MoWO6 (Pma2) by DFT-HSE06 (remark: doubtful: the cell and its end members may not have kept one structure) => mixing enthalpy with respect to Pbcm WO3 and Pbcm MoO3 4.571 meV atom⁻¹